DFT results

PET-MAD-S 1.6 (machine-learned potential) gives Ba2Zn4Bi3P (space group C222) (remark: doubtful: it relaxed to a cell whose proportions differ from the given one's by over 8%) a frequency of the lowest Γ-point optical mode (negative values denote imaginary frequencies) of 34.65 cm⁻¹.
PET-OMAD-S (machine-learned potential) predicts that In3Ga2AsSb4 (space group R3m) (-2.25% uniaxial strain along [0001]) has a frequency of the lowest Γ-point optical mode (negative values denote imaginary frequencies) of 25.69 cm⁻¹.
vdW-DF2 gives GeBi2SeTe3 (space group R3m) a frequency of the lowest Γ-point optical mode (negative values denote imaginary frequencies) of 24.52 cm⁻¹.
optPBE-vdW predicts that CoAl2 (space group I4/mmm) has a frequency of the lowest Γ-point optical mode (negative values denote imaginary frequencies) of 220.2 cm⁻¹.